Within r2SCAN, Ti4CuN2 (Cmcm) is found to have a states at the Fermi level per eV per atom of its element (Ti 3d) of 0.71, a states at the Fermi level per eV per atom of its element (Cu 3d) of 0.18 and a states at the Fermi level per eV per atom of its element (N 2p) of 0.067. Rb2K2Hg2O (C2/m) was studied in r2SCAN, where its states at the Fermi level per eV per atom of its element (Hg 5d) equals 0.002 and its states at the Fermi level per eV per atom of its element (O 2p) equals 0.060. Within r2SCAN+U, Mn2Rh2O7 (Fd-3m) is found to have a states at the Fermi level per eV per atom of its element (Mn 3d) of 0.32, a states at the Fermi level per eV per atom of its element (Rh 4d) of 0.91 and a states at the Fermi level per eV per atom of its element (O 2p) of 0.34. Ti5Ta2Pd (Fmm2) was studied in r2SCAN, where its states at the Fermi level per eV per atom of its element (Ti 3d) equals 1.03, its states at the Fermi level per eV per atom of its element (Ta 5d) equals 1.04 and its states at the Fermi level per eV per atom of its element (Pd 4d) equals 0.14. Within r2SCAN, Ta2Se3 (C2/m) is found to have a states at the Fermi level per eV per atom of its element (Ta 5d) of 0.58 and a states at the Fermi level per eV per atom of its element (Se 4p) of 0.13. Ba3YNb2O9 (P-3m1) was studied in r2SCAN, where its states at the Fermi level per eV per atom of its element (Ba 5d) equals 0.051, its states at the Fermi level per eV per atom of its element (Y 4d) equals 0.22, its states at the Fermi level per eV per atom of its element (Nb 4d) equals 0.94 and its states at the Fermi level per eV per atom of its element (O 2p) equals 0.033. Within r2SCAN, Mg2AgIn (P4/mmm) is found to have a states at the Fermi level per eV per atom of its element (Ag 4d) of 0.040, a states at the Fermi level per eV per atom of its element (In 5s) of 0.091 and a states at the Fermi level per eV per atom of its element (In 5p) of 0.56. Within r2SCAN, Sr3ScTi2O9 (P-3m1) is found to have a states at the Fermi level per eV per atom of its element (Sr 4d) of 0.028, a states at the Fermi level per eV per atom of its element (Sc 3d) of 0.004, a states at the Fermi level per eV per atom of its element (Ti 3d) of 0.004 and a states at the Fermi level per eV per atom of its element (O 2p) of 0.46. ZrTiCuGa (F-43m) was studied in r2SCAN, where its states at the Fermi level per eV per atom of its element (Zr 4d) equals 0.62, its states at the Fermi level per eV per atom of its element (Ti 3d) equals 0.64, its states at the Fermi level per eV per atom of its element (Cu 3d) equals 0.060, its states at the Fermi level per eV per atom of its element (Ga 4s) equals 0.007 and its states at the Fermi level per eV per atom of its element (Ga 4p) equals 0.064. Within r2SCAN, Sr6IrAu3 (P21/c) is found to have a states at the Fermi level per eV per atom of its element (Sr 4d) of 0.36, a states at the Fermi level per eV per atom of its element (Ir 5d) of 0.12 and a states at the Fermi level per eV per atom of its element (Au 5d) of 0.017. Li2RuO3 (C2/m) was studied in r2SCAN, where its states at the Fermi level per eV per atom of its element (Ru 4d) equals 0.10 and its states at the Fermi level per eV per atom of its element (O 2p) equals 0.014. MnAu2Zn2 (C2/m) was studied in r2SCAN, where its states at the Fermi level per eV per atom of its element (Mn 3d) equals 0.26, its states at the Fermi level per eV per atom of its element (Au 5d) equals 0.040 and its states at the Fermi level per eV per atom of its element (Zn 3d) equals 0.004. YScC (P21/m) was studied in r2SCAN+rVV10, where its states at the Fermi level per eV per atom of its element (Y 4d) equals 0.60, its states at the Fermi level per eV per atom of its element (Sc 3d) equals 0.48 and its states at the Fermi level per eV per atom of its element (C 2p) equals 0.061. La2Pt3AuAl4 (P-4m2) was studied in r2SCAN, where its states at the Fermi level per eV per atom of its element (La 5d) equals 1.03, its states at the Fermi level per eV per atom of its element (La 4f) equals 0.10, its states at the Fermi level per eV per atom of its element (Pt 5d) equals 0.28, its states at the Fermi level per eV per atom of its element (Au 5d) equals 0.12 and its states at the Fermi level per eV per atom of its element (Al 3p) equals 0.64. Within r2SCAN+rVV10, La3MgO (Pm-3m) is found to have a states at the Fermi level per eV per atom of its element (La 5d) of 0.91, a states at the Fermi level per eV per atom of its element (La 4f) of 0.090 and a states at the Fermi level per eV per atom of its element (O 2p) of 0.027. Within r2SCAN, CoCu3Be4 (P4/mmm) is found to have a states at the Fermi level per eV per atom of its element (Co 3d) of 0.48 and a states at the Fermi level per eV per atom of its element (Cu 3d) of 0.11.